compound  space group  method  result
triclinic SrMo2(PO4)3  P-1, triclinic  r2SCAN+U  largest sphere-integrated spin magnetisation 1.77 Bohr magnetons; stabilization energy of the best altermagnetic state over the best competing magnetic state -26 meV per magnetic atom
tetragonal Sc5Zn3  P4/mmm, tetragonal  r2SCAN meta-GGA  largest sphere-integrated spin magnetisation 0.36 Bohr magnetons
tetragonal VNi5Al4  P4/mmm, tetragonal  r2SCAN meta-GGA  largest sphere-integrated spin magnetisation 1.34 Bohr magnetons
Sc6NiCu  I4/mmm  r2SCAN meta-GGA  largest sphere-integrated spin magnetisation 0.63 Bohr magnetons
triclinic Ca3Mg2Fe(CO3)6  P-1, triclinic  r2SCAN+U  largest sphere-integrated spin magnetisation 3.48 Bohr magnetons
Hf2Cr4Zn3C3  C2/c  r2SCAN meta-GGA  largest sphere-integrated spin magnetisation 1.51 Bohr magnetons; stabilization energy of the best altermagnetic state over the best competing magnetic state -52 meV per magnetic atom
tetragonal WMn2Ni9  P4/mmm, tetragonal  r2SCAN meta-GGA  largest sphere-integrated spin magnetisation 3.67 Bohr magnetons
monoclinic Sr2MnN2  C2/m, monoclinic  r2SCAN meta-GGA  largest sphere-integrated spin magnetisation 2.04 Bohr magnetons
orthorhombic Co5Ga6  Immm, orthorhombic  r2SCAN meta-GGA  largest sphere-integrated spin magnetisation 0.80 Bohr magnetons
monoclinic MnGe2F6  C2/c, monoclinic  r2SCAN+U+rVV10  largest sphere-integrated spin magnetisation 4.25 Bohr magnetons
OsBr4  Pbca  r2SCAN+rVV10  largest sphere-integrated spin magnetisation 1.07 Bohr magnetons; splitting between spin-up and spin-down bands averaged over the top 1 eV of filled states 0.007 eV; splitting between spin-up and spin-down bands averaged over the bottom 1 eV of empty states 0.005 eV; stabilization energy of the best altermagnetic state over the best competing magnetic state 0.7 meV per magnetic atom
tetragonal FeRh5In4  P4/mmm, tetragonal  r2SCAN meta-GGA  largest sphere-integrated spin magnetisation 3.48 Bohr magnetons